Calculated properties

We ran DFT-r2SCAN on Ge₅C₃ in P4̄3m, #215 and found that its unit-cell volume (8 atoms) is 116.1 Å³. We ran DFT-r2SCAN on Ta₄Co₄AlGe₃ in P4̄3m, #215 and found that its unit-cell volume is 183.2 Å³ and its number of atoms in the cell is 12.